tetragonal Na2HgS2 (space group I4/mmm) was studied in PBEsol (remark: doubtful: the cell is unstable against strain in DFT), where its stiffness matrix element C11 equals 43.51 GPa, its stiffness matrix element C12 equals 15.36 GPa, its stiffness matrix element C13 equals 7.36 GPa, its stiffness matrix element C33 equals 72.58 GPa and its stiffness matrix element C44 equals -15.34 GPa.

Within PBEsol+D3, tetragonal Ca2ZnAs2 (space group I4/mmm) (remark: doubtful: the cell is unstable against strain in DFT) is found to have a stiffness matrix element C11 of 88.60 GPa, a stiffness matrix element C12 of 37.65 GPa, a stiffness matrix element C13 of 5.57 GPa, a stiffness matrix element C33 of 97.83 GPa and a stiffness matrix element C44 of -94.99 GPa.

Within PET-OMat-S (machine-learned potential), cubic ordered Ta0.5Nb0.5Si (space group Fm-3m) (remark: doubtful: the cell is unstable against strain in DFT) is found to have a stiffness matrix element C11 of 132.4 GPa, a stiffness matrix element C12 of 178.5 GPa and a stiffness matrix element C44 of 35.56 GPa.

Within SevenNet-0 (machine-learned potential), AgCuSn2 (space group P3m1) (remark: doubtful: the cell is unstable against strain in DFT) is found to have a stiffness matrix element C11 of 39.40 GPa, a stiffness matrix element C12 of 46.51 GPa, a stiffness matrix element C13 of 48.97 GPa, a stiffness matrix element C33 of 45.13 GPa and a stiffness matrix element C44 of -4.50 GPa.

Within PET-MAD-S 1.6 (machine-learned potential), trigonal BaSn2Sb2 (space group P-3m1) is found to have a stiffness matrix element C11 of 42.64 GPa, a stiffness matrix element C12 of 46.13 GPa, a stiffness matrix element C13 of 18.99 GPa, a stiffness matrix element C33 of 41.56 GPa and a stiffness matrix element C44 of 15.90 GPa.

trigonal RuIrAgTi (space group P3m1) was studied in PET-MAD-S 1.6 (machine-learned potential), where its stiffness matrix element C11 equals 261.3 GPa, its stiffness matrix element C12 equals 133.1 GPa, its stiffness matrix element C13 equals 138.9 GPa, its stiffness matrix element C33 equals 276.4 GPa and its stiffness matrix element C44 equals -26.53 GPa.

cubic Ag3VSe4 (space group I-43m) was studied in PBEsol (remark: doubtful: the cell is unstable against strain in DFT), where its stiffness matrix element C11 equals 52.20 GPa, its stiffness matrix element C12 equals 65.27 GPa and its stiffness matrix element C44 equals 7.83 GPa.

Within PBEsol, CaC2-I (under an applied pressure of 10 GPa) is found to have a stiffness matrix element C11 of 159.1 GPa, a stiffness matrix element C12 of 82.56 GPa, a stiffness matrix element C13 of 23.43 GPa, a stiffness matrix element C33 of 368.1 GPa and a stiffness matrix element C44 of -3.32 GPa.

Within SevenNet-0 (machine-learned potential), tetragonal AgHgO (space group P4/mmm) is found to have a stiffness matrix element C11 of 58.62 GPa, a stiffness matrix element C12 of 60.23 GPa, a stiffness matrix element C13 of 52.52 GPa, a stiffness matrix element C33 of 199.9 GPa and a stiffness matrix element C44 of -7.92 GPa.

Within PBEsol, Al (space group I41/amd) (remark: doubtful: the cell is unstable against strain in DFT) is found to have a stiffness matrix element C11 of -1685 GPa, a stiffness matrix element C12 of 1856 GPa, a stiffness matrix element C13 of 28.32 GPa, a stiffness matrix element C33 of 142.8 GPa and a stiffness matrix element C44 of -34.51 GPa.

AsB3N4 (space group P-43m) was studied in PET-OMat-S (machine-learned potential), where its stiffness matrix element C11 equals 296.7 GPa, its stiffness matrix element C12 equals 155.7 GPa and its stiffness matrix element C44 equals -947.5 GPa.

Within SevenNet-0 (machine-learned potential), NaAg4Bi2 (space group R-3m) is found to have a stiffness matrix element C11 of 80.24 GPa, a stiffness matrix element C12 of 53.14 GPa, a stiffness matrix element C13 of 36.89 GPa, a stiffness matrix element C33 of 44.35 GPa and a stiffness matrix element C44 of 8.80 GPa.

Pt2GeSi (space group P4/mmm) was studied in PET-OMat-S (machine-learned potential) (remark: doubtful: the cell is unstable against strain in DFT), where its stiffness matrix element C11 equals 156.3 GPa, its stiffness matrix element C12 equals 154.3 GPa, its stiffness matrix element C13 equals 87.29 GPa, its stiffness matrix element C33 equals 208.4 GPa and its stiffness matrix element C44 equals -16.87 GPa.

Within PET-OMat-S+D3(BJ) (machine-learned potential), CsZnPS4 (space group I-4) (remark: doubtful: the cell is unstable against strain in DFT) is found to have a stiffness matrix element C11 of 50.50 GPa, a stiffness matrix element C12 of 22.20 GPa, a stiffness matrix element C13 of 23.98 GPa, a stiffness matrix element C33 of 24.93 GPa and a stiffness matrix element C44 of -75.13 GPa.

Within MACE-MPA-0 (machine-learned potential), cubic ordered Ba0.25Ca0.75 (space group Fm-3m) (keeping the BaSr3 lattice) is found to have a stiffness matrix element C11 of 6.95 GPa, a stiffness matrix element C12 of 6.84 GPa and a stiffness matrix element C44 of 8.56 GPa.

Within PBEsol, tetragonal RuCuAl4 (space group I422) (remark: doubtful: the cell is unstable against strain in DFT) is found to have a stiffness matrix element C11 of 139.5 GPa, a stiffness matrix element C12 of 155.1 GPa, a stiffness matrix element C13 of 63.10 GPa, a stiffness matrix element C33 of 177.9 GPa and a stiffness matrix element C44 of 41.78 GPa.

tetragonal RuGe2 (space group I4/mmm) was studied in PBEsol (remark: doubtful: the cell is unstable against strain in DFT), where its stiffness matrix element C11 equals 162.5 GPa, its stiffness matrix element C12 equals 204.2 GPa, its stiffness matrix element C13 equals 121.9 GPa, its stiffness matrix element C33 equals 192.4 GPa and its stiffness matrix element C44 equals 57.77 GPa.

Within PET-OMAD-S (machine-learned potential), LiHgN (space group F-43m) (remark: doubtful: the cell is unstable against strain in DFT) is found to have a stiffness matrix element C11 of 154.1 GPa, a stiffness matrix element C12 of 41.61 GPa and a stiffness matrix element C44 of -27.12 GPa.

Within PET-OMAD-S (machine-learned potential), cubic LaMg2 (space group Fd-3m) is found to have a stiffness matrix element C11 of 54.40 GPa, a stiffness matrix element C12 of 24.48 GPa and a stiffness matrix element C44 of -0.90 GPa.

Within PBEsol, ZrCd2Al (space group Fm-3m) (remark: doubtful: the cell is unstable against strain in DFT) is found to have a stiffness matrix element C11 of 52.10 GPa, a stiffness matrix element C12 of 105.7 GPa and a stiffness matrix element C44 of 23.67 GPa.

cubic ZnCu2Ge (space group Fm-3m) was studied in PBEsol (remark: doubtful: the cell is unstable against strain in DFT), where its stiffness matrix element C11 equals 98.30 GPa, its stiffness matrix element C12 equals 126.7 GPa and its stiffness matrix element C44 equals 19.57 GPa.

NaCl was studied in LAK, where its stiffness matrix element C11 equals 63.40 GPa. Experimentally, it has a C11 of 46.8 GPa (rock salt, single crystal, bending and torsion).

Within PBEsol, tetragonal CaCrS4 (space group I41/amd) is found to have a stiffness matrix element C11 of 64.48 GPa, a stiffness matrix element C12 of 8.83 GPa, a stiffness matrix element C13 of 24.26 GPa, a stiffness matrix element C33 of 92.50 GPa and a stiffness matrix element C44 of 10.36 GPa.

trigonal TaTiC (space group P3m1) was studied in PBEsol (remark: doubtful: the cell is unstable against strain in DFT), where its stiffness matrix element C11 equals 424.5 GPa, its stiffness matrix element C12 equals 103.8 GPa, its stiffness matrix element C13 equals 91.94 GPa, its stiffness matrix element C33 equals 390.9 GPa and its stiffness matrix element C44 equals -64.51 GPa.